Q: What does DFT-r2SCAN give for Ga4AsP3 (space group P-43m)?
A: The main Raman peak position is 353 cm^-1, the percentage share of the strongest Raman line in the spectrum's area is 52, the Raman scattering efficiency of the most intense mode is 600 ×10⁻⁹ per cm per sr, the Raman efficiency (total) is 1200 ×10⁻⁹ per cm per sr and the average electronic dielectric constant is 9.82.

Task: estimate the DFT-r2SCAN result for Ti3O3N2 (space group Cm).
Answer: main Raman peak position 201 cm^-1, percentage share of the strongest Raman line in the spectrum's area 12, Raman scattering efficiency of the most intense mode 1500 ×10⁻⁹ per cm per sr, Raman efficiency (total) 13000 ×10⁻⁹ per cm per sr and average electronic dielectric constant 7.68

Q: What does r2SCAN+rVV10 and r2SCAN give for YAsS3 (space group Ama2)?
A: The main Raman peak position is 316 cm^-1, the percentage share of the strongest Raman line in the spectrum's area is 35, the Raman scattering efficiency of the most intense mode is 15000 ×10⁻⁹ per cm per sr, the Raman efficiency (total) is 43000 ×10⁻⁹ per cm per sr and the average electronic dielectric constant is 5.82.

Task: estimate the DFT-r2SCAN result for Ag3ScF6 (space group P6_322).
Answer: main Raman peak position 248 cm^-1, percentage share of the strongest Raman line in the spectrum's area 30, Raman scattering efficiency of the most intense mode 24 ×10⁻⁹ per cm per sr, Raman efficiency (total) 81 ×10⁻⁹ per cm per sr and average electronic dielectric constant 2.79